| compound | space group | method | result |
|---|---|---|---|
| Ti2VO3(PO4) | P1 | r2SCAN+U | electron mass (at 12° from a) 4.1 m_e; electron mass (at 5° from b) 6.8 m_e; electron mass (at 9° from the normal to the ab plane) 24 m_e |
| C10H11N3O2 | P-1 | r2SCAN+rVV10 | electron mass (at 9° from b) 4.1 m_e; electron mass (at 9° from a) 14 m_e |
| AmBaO3 | Imma | r²SCAN | electron mass (along b) 2.1 m_e; electron mass (along a) 2.8 m_e; electron mass (along c) 3.1 m_e |
| PaK2S3 | C2/m | r2SCAN+rVV10 | electron mass (at 12° from [101]) 4.8 m_e; electron mass (at 14° from [10−1]) 7.5 m_e; electron mass (along b) 12 m_e |
| Ca2PbSi3O9 | P-1 | r²SCAN | electron mass (at 9° from b) 0.63 m_e; electron mass (at 19° from a) 1.8 m_e; electron mass (at 7° from the normal to the ab plane) 4.3 m_e |
| La2O6S | C2/c | r²SCAN | electron mass (at 7° from c) 1.8 m_e; electron mass (at 7° from the normal to the bc plane) 1.9 m_e; electron mass (along b) 2.1 m_e |
| C18H13BrSe | P-1 | r2SCAN+rVV10 | electron mass (at 14° from b) 6.6 m_e; electron mass (at 20° from the normal to the bc plane) 13 m_e; electron mass (at 10° from the normal to the ab plane) 45 m_e |
| Rb5I3Br2 | C2/m | r2SCAN+rVV10 | electron mass (along c) 0.36 m_e; electron mass (normal to the bc plane) 0.37 m_e; electron mass (along b) 0.37 m_e |